First-principles data

Formula; Space group; Method; Formation energy per atom [eV atom⁻¹]
C12H10Se2; P21/c; r²SCAN+D3(BJ); 0.16